{"compound": "Ba3SbO", "space_group": "Pm-3m", "method": "r2SCAN+rVV10", "g(EF) [per eV per atom]": 0.51}